With r2SCAN+U, we obtain for AlCu2F6 [Pnnm, No. 58] an energy above the convex hull of 93 meV/atom and a density of 4.07 g cm⁻³.
With r²SCAN, we obtain for Li4P2PdS8 [P-1, No. 2] an energy above the convex hull of 24 meV/atom, an E_coh of 3.59 eV per atom and a density of 2.41 g cm⁻³.